InAl3P2As2 in R3m, +2% biaxial strain in the (0001) plane / r2SCAN0 / calculated smallest direct gap 3.265 eV / energy relative to the unstrained cell 9.919 meV/atom / mean in-plane stress, positive in tension 3.408 GPa
CdMgTe₄Zn₂ in I-42m, substitutional fluorine on the tellurium site / r2SCAN+rVV10 with HSE06 band edges / transition level above valence band (+1/-1) 1.42 eV / transition level below conduction band (+1/-1) 0.82 eV
OSe₃Te in P1, substitutional nitrogen on the oxygen site, at (0.33, 0.8, 0.02), Wyckoff 1a / r2SCAN+rVV10 with HSE06 band edges (remark: further charges may be stable) / transition level above valence band (0/-1) 0.27 eV / transition level below conduction band (0/-1) 1.57 eV
CMo₂NTa₂ in P-3m1 / r²SCAN / resistivity times mean free path, ρλ (along c) 12.61 10⁻¹⁶ Ω m²